[r2SCAN meta-GGA] MgAg6Al3 [#11]: formation energy = -0.07 eV per atom
[r2SCAN+rVV10] Sr8AuBi5 [#82]: mean electron effective mass = 2.40 electron masses
[r2SCAN meta-GGA] LiBi3O4At2 [#38]: volume = 21.8 Å³ per atom
[r2SCAN with HSE06 band edges] IrSbS [Pbca], Br on S's site (remark: further charges may be stable): unpaired electrons (charge +1) = 0.00, unpaired electrons (charge 0) = 1
[r2SCAN meta-GGA] Sr4CdF10 [#87]: electron density of states mass = 0.66 m_e, effective density of conduction states at 300 K = 1.3e+19 per cm³, distance to the next conduction band = 2.66 eV, hole mass = 8.0 m_e, hole density of states mass = 17 m_e, effective density of valence states at 300 K = 1.7e+21 per cm³
[r2SCAN+rVV10 and r2SCAN] CdIn4P4S [#160]: strongest infrared line = 305 cm-1, strongest infrared line's intensity = 1295 km/mol, total infrared intensity = 3770 km/mol, highest polar longitudinal frequency = 345 cm-1
[r2SCAN meta-GGA] LuY7O12 [#24], T = 600 K: median free path (heat carriers) = 59 nm, median speed (heat carriers) = 3.3 km/s, median lifetime (heat carriers) = 15 ps
[r2SCAN meta-GGA] Mg2Cd3ZnTe6 [C222]: lowest optical phonon at the zone centre (negative if imaginary) = 39.36 cm⁻¹, mean lattice thermal conductivity at 300 K = 5.066 W/(m K), mean lattice thermal conductivity at 300 K with a single isotope of each element = 5.165 W/(m K)
[HSE06 hybrid DFT] CaMgGeCl6 [#102]: computed least direct gap = 4.78 eV, computed band gap with spin-orbit coupling = 4.70 eV
[r2SCAN meta-GGA] Li5V2N5 [#12]: energy above hull = 45 meV/atom, cohesive energy = 4.39 eV/atom, density = 2.92 g/cm³
[r2SCAN+rVV10 with HSE06 band edges] BaAgScSe3 [#11], Ba on the Ag site, in the growth limit that most favours this defect: formation energy with Fermi level in mid gap = 3.36 eV
[r2SCAN meta-GGA] SbB3O6 [#5] (remark: without LO-TO splitting): highest zone-center phonon frequency = 1480 cm⁻¹
[DD-RSH-CAM] C2H4O2 [Pna21]: computed smallest direct gap = 10.70 eV
[r2SCAN meta-GGA] orthorhombic indium tungstate: electron mass (along c) = 6.8 m_e, electron mass (along a) = 7.1 m_e, electron mass (along b) = 8.3 m_e
[r2SCAN+rVV10] Bi4As2S3 [#62]: formation energy = -0.24 eV per atom
[r2SCAN meta-GGA] Ba2Ga4Al [P21/m]: field gradient Vzz (Al) = -1.09 ×10²¹ V/m², field gradient's asymmetry (Al) = 0.18, quadrupole coupling size (Al) = 3.86 MHz, highest NQR line (Al) = 1.15 MHz